TaAlCu4 (F-43m) was studied in EAM (force field), where its volume equals 14 Å³ per atom.
Within r2SCAN+rVV10, Sc4SiBr6 (Pbam) is found to have a volume of 28 Å³ per atom.
Within r2SCAN+rVV10, Zn5S2SeTe2 (I-4m2) is found to have a volume of 23 Å³ per atom.
Within r2SCAN meta-GGA, InGa6N4As3 (R3m) ((0001) plane strained biaxially by +1%) is found to have a volume of 17 Å³ per atom.
GaAl2N3 (Imm2) (pressure: 12 GPa) was studied in DFT (PBEsol), where its volume equals 10 Å³ per atom.
Within HSE06 hybrid DFT, NiInAs (P4/nmm) is found to have a volume of 17 Å³ per atom.
Within DFT (PBEsol), HfZr3P2 (I4mm) is found to have a volume of 18 Å³ per atom.
ZrRu2Si (Fm-3m) was studied in AM05, where its volume equals 14 Å³ per atom.
La3Zn8In3 (Immm) was studied in r2SCAN meta-GGA, where its volume equals 21 Å³ per atom.
LuSb3O9 (Cc) was studied in r2SCAN+rVV10, where its volume equals 13 Å³ per atom.
Within SevenNet-0+D3(BJ) (machine-learned potential), SrO3 (Aea2) is found to have a volume of 14 Å³ per atom.
Within HSE06 hybrid DFT, AuNi (Pm-3m) is found to have a volume of 14 Å³ per atom.